Calculated properties

| formula | symmetry | functional | remark | result |
|---|---|---|---|---|
| intermetallic MnPd7 | Fm-3m | r2SCAN | - | cell volume 477.4 Å³; number of formula units Z 4 |
| Ga2AlBN4 | R3m | r²SCAN0+SOC | - | conventional cell volume (hexagonal axes, Z = 3) 231.0 Å³; volume per atom 9.626 Å³ |
| Ba3B2Hf3O12 | P-62m | r2SCAN | - | cell volume 285.3 Å³; number of formula units Z 1 |
| sodium thallium indium bromide (NaTlIn2Br8) | R32 | r²SCAN+rVV10 | - | cell volume V (hexagonal axes) 1214 Å³; number of atoms in the cell 36; volume per atom 33.72 Å³ |
| Ba4O3(O2) | Pm | r2SCAN | - | unit cell volume 180.7 Å³; number of atoms in the cell 9 |
| Sc2OsRh | Fm-3m | r2SCAN | - | unit cell volume (Z = 4) 263.2 Å³; volume per atom 16.45 Å³ |
| silver rhodium sulfide (AgRhS2) | P21/m | r2SCAN | - | unit cell volume (Z = 2) 154.6 Å³; volume per atom 19.33 Å³ |
| zinc-blende ZnS | - | PET-OMat-S+D3(BJ) (machine-learned potential) | - | unit-cell volume (8 atoms) 155.7 Å³ |
| ordered Zr0.5Ti0.5Ni3 | Cmmm | EAM (force field) | - | unit cell volume (16 atoms) 199.5 Å³ |
| barium tin iodide (Ba2SnI6) | R-3m | rev-vdW-DF2 | - | volume of the unit cell (hexagonal axes) 1281 Å³; number of atoms in the cell 27 |
| platinum disulfide | P-3m1 | r²SCAN+rVV10 | doubtful: it relaxed to a cell whose proportions differ from the given one's by over 8% | volume of the unit cell 56.12 Å³; number of formula units Z 1 |
| Al2IClBr4 | P1 | rev-vdW-DF2 | - | unit cell volume 228.1 Å³; number of atoms in the cell 8 |
| MnGaSe2Br | P2/m | MACE-MPA-0 (machine-learned potential) | not the ground state | volume of the conventional unit cell (Z = 1) 127.2 Å³; volume per atom 25.45 Å³ |
| La2LuScO6 | P-6m2 | r2SCAN | - | conventional cell volume (Z = 1) 193.6 Å³ |
| hafnium vanadium antimonide (Hf6VSb2) | P-62m | BEEF-vdW | - | cell volume V 191.8 Å³; number of atoms in the cell 9 |
| nickel tin germanide (NiSnGe) | F-43m | PET-OMat-S (machine-learned potential) | - | conventional cell volume (Z = 4) 218.9 Å³ |
| tetragonal antiperovskite Li2HOCl | - | rVV10 | - | unit cell volume (5 atoms) 58.15 Å³ |
| indium gallium oxide (InGaO3) | Cm | PBEsol | - | unit cell volume (Z = 4) 240.7 Å³ |
| scandium gallium nitride (Sc3Ga2N5) | C2/m | PBEsol | - | unit cell volume 211.7 Å³; number of formula units Z 2; volume per atom 10.58 Å³ |
| rock-salt indium nitride | - | r2SCAN | - | volume of the conventional unit cell (Z = 4) 101.4 Å³ |
| bismuth iron gallium oxide (Bi2FeGaO6) | P1 | HSE06 | - | volume of the conventional unit cell 134.9 Å³; number of atoms in the cell 10 |
| hafnium chromium arsenide (HfCrAs) | P-62m | r²SCAN+rVV10 | - | conventional cell volume (9 atoms) 137.0 Å³ |
| chalcopyrite copper gallium telluride | - | HSE06 | - | volume of the conventional unit cell (Z = 4) 442.4 Å³ |
| MgZn2Se2Te | Cm | PET-OMAD-S (machine-learned potential) | - | conventional cell volume (Z = 2) 306.6 Å³; volume per atom 25.55 Å³ |
| copper silicide (Cu5Si2) | C2/m | r2SCAN | - | unit cell volume 163.9 Å³; number of formula units Z 2 |
| Ba2SnSi2O8 | P4bm | r2SCAN | - | unit cell volume (Z = 2) 390.5 Å³; volume per atom 15.02 Å³ |
| InAlSe2 | C2/c | r²SCAN+rVV10 | - | unit cell volume 418.4 Å³; number of formula units Z 4; volume per atom 26.15 Å³ |
| Zn2SnSiP4 | I-4 | LDA | - | unit-cell volume 318.7 Å³; number of formula units Z 2 |
| Tl2Mg12Cd4InAlSe18 | Pm | r2SCAN | - | unit cell volume (38 atoms) 1038 Å³ |
| alpha-cristobalite silica | - | r2SCAN | - | conventional cell volume 172.8 Å³; number of atoms in the cell 12 |
| Al3As2Sb | I-4m2 | PW91 | - | volume of the conventional unit cell 306.4 Å³; number of atoms in the cell 12 |
| intermetallic BaSn3 | P63/mmc | r2SCAN | - | volume of the unit cell 258.4 Å³; number of formula units Z 2 |